Crystal	Symmetry	Theory	Result
monoclinic Ba2GaSe4	P21/c, monoclinic	r2SCAN+rVV10	unit cell volume (56 atoms) 1701 Å³
trigonal Y3Mg2Tl	P-3m1, trigonal	PET-OMAD-S (machine-learned potential)	unit cell volume (6 atoms) 157.1 Å³; volume per atom 26.18 Å³
tetragonal Ag4Zn7Al4GeTe16	P-4, tetragonal	HSEsol	unit cell volume 939.5 Å³; number of formula units Z 1
IrAgCuGa	F-43m	r2SCAN+rVV10+SOC	unit cell volume (Z = 4) 223.1 Å³